1. Tl4ErY3S8 (R-3m): HSE06 (remark: 4f levels left out) calculated band gap 2.0 eV
2. BaZn2SnGe (I4mm): r2SCAN plasma frequency 3.39 eV, rms Fermi velocity 7.76 ×10⁵ m/s, resistivity times mean free path 35.0 ×10⁻¹⁶ Ω m², lowest plasma frequency 2.64 eV, highest plasma frequency 3.71 eV, resistivity times mean free path along best axis 30.4 ×10⁻¹⁶ Ω m²
3. C4H6ClCuN10 (P2/c): r2SCAN with spin–orbit coupling (remark: The undoped crystal's own electrons and holes change the coefficient by 10 μV/K or more up to 10¹⁸ per cm³ at 300 K, up to 10²⁰ at 600 K and up to 10²⁰ at 900 K, and the second set's often at heavier doping and lower temperature too. Those values hang on the gap, and on giving electrons and holes the same relaxation time. r2SCAN usually makes a gap too narrow. HSE06 gives these bands a gap of 1.34 eV; The holes are so heavy that they may hop rather than move in bands, which the calculation assumes) undoped conductivity over relaxation time (third, 300 K) 5e-05 ×10¹⁸ per Ω m s, undoped conductivity over relaxation time (third, 600 K) 0.0047 ×10¹⁸ per Ω m s, undoped conductivity over relaxation time (third, 900 K) 0.023 ×10¹⁸ per Ω m s
4. Sr0.246Ca0.754O (Fm-3m), random mixed crystal: r2SCAN mixing energy 25.1 meV/atom, interaction parameter 0.270 eV per shared site, density 3.85 g/cm³, volume above Vegard's law 0.4 %
5. Zr-Ti-Ir-Bi compound ZrTiIr2Bi2 (Pm): r2SCAN hole mass (at 2° from a) 0.68 m_e, hole mass (at 2° from the normal to the ab plane) 0.75 m_e, hole mass (along b) 0.78 m_e
6. Ga2GeTe (I-42d), Ni_Ga defect: r2SCAN+rVV10 with HSE06 band edges transition level above valence band (0/-1) 0.21 eV, transition level below conduction band (0/-1) 0.92 eV, transition level above valence band (-1/-2) 0.80 eV, transition level below conduction band (-1/-2) 0.34 eV
7. Na2Ti3Cl8 (sodium titanium chloride) (C2/m): HSE06 sizes of the largest moments within atomic spheres (Ti) 1.57 μB
8. Pb2RuCl8 (C2/m): r2SCAN+rVV10 sizes of spin moments (with spin-orbit coupling, Ru) 1.23 μB